Computed values

DFT-r2SCAN gives K2Cu (P6/mmm) a volume of the conventional unit cell of 107.8 Å³ and a number of atoms in the cell of 3.

DFT-PBEsol gives rock-salt lead telluride (Fm-3m) a volume of the unit cell (Z = 4) of 267.4 Å³ and a volume per atom of 33.42 Å³.

PET-OMAD-S (machine-learned potential) gives TiSi5N8 (F-43m) a conventional cell volume (Z = 4) of 490.7 Å³.

DFT-r2SCAN predicts that ordered MoNiGe1.5Si0.5 (Pm) has a unit cell volume (8 atoms) of 117.5 Å³.

DFT-PBEsol gives CoPd7 (Fm-3m) a unit cell volume of 454.0 Å³, a number of formula units Z of 4 and a volume per atom of 14.19 Å³.

DFT-r2SCAN gives ScZr4N5 (I4/m) a unit cell volume of 238.2 Å³ and a number of atoms in the cell of 20.

PET-OMat-S (machine-learned potential) predicts that TiPdTe2S2 (P2/m) has a cell volume (Z = 1) of 138.7 Å³ and a volume per atom of 23.12 Å³.

r2SCAN+rVV10 predicts that Ba2CdBr6 (P-62m) has a unit-cell volume (9 atoms) of 268.8 Å³.